formula	symmetry	theory	net magnetization [Bohr magnetons per atom]
Y₂Pd₆B	Fm3̄m	PBEsol	0.00